DFT results

SrLaScO4 (space group Cmc21, #36) was studied in r2SCAN, where its average electronic dielectric constant equals 4.21.